First-principles data

Calculations on trigonal K₃NaCd₂F₉ (space group P-3m1) with r2SCAN yield a maximum ρλ over the transport axes of 270 ×10⁻¹⁶ Ω m² and a current spin polarisation P of -100 %.
With r2SCAN, we obtain for NpTiS3 (space group Pnma) a maximum ρλ over the transport axes of 320 ×10⁻¹⁶ Ω m².
With r²SCAN+rVV10, we obtain for monoclinic La₆As₂P₃S (space group C2/m) a maximum ρλ over the transport axes of 49.4 ×10⁻¹⁶ Ω m².
Calculations on trigonal Ba₃Fe₂SnO₉ (space group P-3m1) with r²SCAN+U yield a maximum ρλ over the transport axes of 60.9 ×10⁻¹⁶ Ω m² and a current spin polarisation P of 89 %.
With r2SCAN, we obtain for monoclinic Hf₂Se₃ (space group C2/m) a maximum ρλ over the transport axes of 27.0 ×10⁻¹⁶ Ω m².
With r2SCAN, we obtain for tetragonal PdIn₆ (space group P4/mmm) a maximum ρλ over the transport axes of 11.2 ×10⁻¹⁶ Ω m².
With r2SCAN, we obtain for tetragonal Hf₂TiFe₃ (space group P4/mmm) a maximum ρλ over the transport axes of 26.9 ×10⁻¹⁶ Ω m² and a current spin polarisation P of 8 %.
With r²SCAN+rVV10, we obtain for monoclinic Ta₂WTe₆ (space group C2/m) a maximum ρλ over the transport axes of 147 ×10⁻¹⁶ Ω m².
Calculations on tetragonal Nb₃Mo₄ (space group I4/mmm) with r2SCAN yield a maximum ρλ over the transport axes of 8.81 ×10⁻¹⁶ Ω m².
Calculations on tetragonal V₂MoGe (space group P4₂/mmc) with r2SCAN yield a maximum ρλ over the transport axes of 29.2 ×10⁻¹⁶ Ω m².
With r2SCAN, we obtain for Ba2Au6ZnBi (space group C2/m) a maximum ρλ over the transport axes of 57.9 ×10⁻¹⁶ Ω m².
Calculations on orthorhombic ScPt₂Si (space group Cmcm) with r2SCAN yield a maximum ρλ over the transport axes of 35.4 ×10⁻¹⁶ Ω m².
With r2SCAN, we obtain for tetragonal SrPdSn₂Ge (space group I4mm) a maximum ρλ over the transport axes of 25.3 ×10⁻¹⁶ Ω m².
With r2SCAN, we obtain for monoclinic HfZr₂Ni₃PdAs₄ (space group Pm) a maximum ρλ over the transport axes of 154 ×10⁻¹⁶ Ω m².
Calculations on monoclinic Ni₄PdSe₈ (space group C2/m) with r2SCAN yield a maximum ρλ over the transport axes of 25.6 ×10⁻¹⁶ Ω m².
Calculations on monoclinic ScAg₃Au (space group Cm) with r2SCAN yield a maximum ρλ over the transport axes of 18.4 ×10⁻¹⁶ Ω m².
Calculations on orthorhombic Mg₄In₃ (space group Immm) with r2SCAN yield a maximum ρλ over the transport axes of 11.1 ×10⁻¹⁶ Ω m².
With r2SCAN, we obtain for tetragonal CrNi₂Rh (space group P4/mmm) a maximum ρλ over the transport axes of 7.37 ×10⁻¹⁶ Ω m² and a current spin polarisation P of 62 %.
With r2SCAN, we obtain for HfPtAu (space group P4/nmm) a maximum ρλ over the transport axes of 26.8 ×10⁻¹⁶ Ω m².
With r2SCAN, we obtain for hexagonal Zr₅GeBi₃ (space group P6₃/mcm) a maximum ρλ over the transport axes of 34.9 ×10⁻¹⁶ Ω m².
With r2SCAN, we obtain for hexagonal Fe₂Al₅ (space group P6₃/mmc) a maximum ρλ over the transport axes of 377 ×10⁻¹⁶ Ω m².
With r2SCAN, we obtain for tetragonal La₈Sn₅Bi (space group I-4) a maximum ρλ over the transport axes of 54.9 ×10⁻¹⁶ Ω m².
With r2SCAN, we obtain for V2W3Mo2 (space group C2/m) a maximum ρλ over the transport axes of 9.63 ×10⁻¹⁶ Ω m².
With r2SCAN, we obtain for orthorhombic Ta₂Nb₅Ru (space group Pbam) a maximum ρλ over the transport axes of 11.3 ×10⁻¹⁶ Ω m².
With r2SCAN, we obtain for monoclinic La₅YCo₃ (space group C2/m) a maximum ρλ over the transport axes of 39.2 ×10⁻¹⁶ Ω m².
With r2SCAN, we obtain for Ca4Pd2Cu (space group Cm) a maximum ρλ over the transport axes of 38.7 ×10⁻¹⁶ Ω m².
With r2SCAN, we obtain for monoclinic Mg₆In₅Ga (space group C2/m) a maximum ρλ over the transport axes of 12.1 ×10⁻¹⁶ Ω m².
With r2SCAN, we obtain for TiNb6V (space group Cmmm) a maximum ρλ over the transport axes of 8.90 ×10⁻¹⁶ Ω m² and a current spin polarisation P of -12 %.
Calculations on monoclinic Ca₅Mg₆ (space group C2/m) with r2SCAN yield a maximum ρλ over the transport axes of 21.0 ×10⁻¹⁶ Ω m².
With r2SCAN, we obtain for trigonal Pd₂SnS₃ (space group P-3m1) a maximum ρλ over the transport axes of 28.3 ×10⁻¹⁶ Ω m² and a current spin polarisation P of -15 %.
Calculations on orthorhombic CoNi₂Pd₃ (space group Pmmn) with r2SCAN yield a maximum ρλ over the transport axes of 12.5 ×10⁻¹⁶ Ω m² and a current spin polarisation P of 48 %.
With r2SCAN, we obtain for orthorhombic TiFe₆Al₆ (space group Immm) a maximum ρλ over the transport axes of 38.7 ×10⁻¹⁶ Ω m² and a current spin polarisation P of 0.0 %.